Task: estimate the r2SCAN+rVV10 result for triclinic C20H14F4N4O2 (P-1, triclinic).
Answer: electron effective mass m* 6.10 m₀

Q: What does r²SCAN give for AgGaCr2O8 (P-3)?
A: The energy above hull (E_hull) is 22 meV per atom, the atomisation energy per atom is 4.56 eV atom⁻¹ and the mass density is 4.23 g/cc.